First-principles data

## F₆MoNaRb₂ [Fm3̄m]
r2SCAN+U shifted to the HSE06 gap results
zero-frequency electronic refractive index: 1.52
high-frequency dielectric constant: 2.31
refractive index at a wavelength of 589 nm: 1.53
Abbe number (ν_d): 71
energy at which direct absorption first reaches 1 per micrometre: 7.89 eV
calculated absorption onset relative to the band gap: 3.40 eV

## MnNi₂O₆Sn [R3]
r2SCAN+U shifted to the HSE06 gap results
zero-frequency electronic refractive index: 2.35
high-frequency dielectric constant: 5.54
refractive index at a wavelength of 589 nm: 2.54
static electronic birefringence: 0.001
birefringence at a wavelength of 589 nm: 0.011
energy at which direct absorption first reaches 1 per micrometre: 2.60 eV